| Compound | Symmetry | Functional | Unit cell volume [Å³] | Number of formula units Z | Volume per atom [Å³] |
|---|---|---|---|---|---|
| SiO2 | P6_222 | r²SCAN | 122.8 | 3 | 13.64 |